Simulation summary

Formula & Symmetry & Case & Method & Magnetic moment per atom [μB/atom] \\
\hline
Zr2Fe2GeSiC & Cm & - & r2SCAN & 0.00 \\
VPd4Au3 & I4/mmm & - & r2SCAN & 0.00 \\
CrIr₃ & Pm-3m & +0.75% axial strain in the [111] direction & WC & 0.28 \\
As₂Te₃ & C2/m & - & HSE06+D3 & 0.00 \\
SnV3O8 & Cm & - & r²SCAN+U & 0.25 \\
CoCu₁₁ & C2/m & - & r²SCAN+rVV10 & 0.16 \\
Ra₄Ba₂Hf₅TiO₁₈ & C2/m & - & r²SCANh & 0.00 \\
GaSi5 & Pm-3n & - & r2SCAN & 0.00 \\